Simulation summary

Ho2NiB4O10 (space group P21/c), at 600 K | r²SCAN+U | frequency ω at which the normalized cumulative κL reaches 50%: 66 cm⁻¹ | frequency ω at which the normalized cumulative κL reaches 90%: 509 cm⁻¹
monoclinic NbSr7Si2N9 (space group P2_1/m) | r²SCAN | E above hull: 0.0 meV/atom | cohesive energy per atom: 5.00 eV per atom | theoretical density: 4.73 g/cm3